Crystal  Space group  Method  Remark  Result  experimental value
TiMnRhGe  F-43m  DFT (r2SCAN)  -  energy above the convex hull 134 meV/atom; cohesive energy 4.84 eV atom⁻¹; D_calc 8.81 g/cm^3  -
I4KSc  No. 15  r²SCAN+rVV10  -  energy above the convex hull 61 meV/atom; cohesive energy 3.29 eV atom⁻¹; D_calc 3.32 g/cm^3; SOC-corrected formation energy -1.444 eV atom⁻¹  -
I4InOTa  No. 5  r²SCAN+rVV10  -  energy above the convex hull 44 meV/atom; cohesive energy 3.86 eV atom⁻¹; D_calc 6.18 g/cm^3; SOC-corrected formation energy -1.039 eV atom⁻¹  -
F6PtRb  No. 2  DFT (r2SCAN)  -  energy above the convex hull 0.0 meV/atom; cohesive energy 3.40 eV atom⁻¹; D_calc 5.23 g/cm^3; SOC-corrected formation energy -1.983 eV atom⁻¹  -
Mg4S6Si  No. 9  DFT (r2SCAN)  -  energy above the convex hull 44 meV/atom; cohesive energy 4.07 eV atom⁻¹; D_calc 2.22 g/cm^3  -
AuBr2Tl  No. 12  r²SCAN+rVV10  -  energy above the convex hull 82 meV/atom; cohesive energy 2.76 eV atom⁻¹; D_calc 7.82 g/cm^3; SOC-corrected formation energy -0.417 eV atom⁻¹  -
FNaNiO4S  No. 15  r²SCAN+U  -  energy above the convex hull 0.0 meV/atom; D_calc 3.60 g/cm^3  -
C6H24Ba2N2NiO24  No. 2  r²SCAN+U+rVV10  -  energy above the convex hull 180 meV/atom; D_calc 2.53 g/cm^3  -
Na5Tb4Si4O16F  I-4  DFT (r2SCAN)  4f levels left out  energy above the convex hull 0.0 meV/atom; D_calc 5.20 g/cm^3  -
ordered K1.5Na0.5PaTe3  No. 12  r²SCAN+rVV10  -  energy above the convex hull 0.0 meV/atom; cohesive energy 3.97 eV atom⁻¹; D_calc 5.19 g/cm^3  -
GeIn2S4  No. 62  DFT (r2SCAN)  -  energy above the convex hull 43 meV/atom; cohesive energy 3.52 eV atom⁻¹; D_calc 4.50 g/cm^3  -
chalcopyrite copper aluminium disulphide  -  DFT (r2SCAN)  -  energy above the convex hull 0.0 meV/atom; cohesive energy 4.32 eV atom⁻¹; D_calc 3.50 g/cm^3  density 3.47 g/cm³ (chalcopyrite)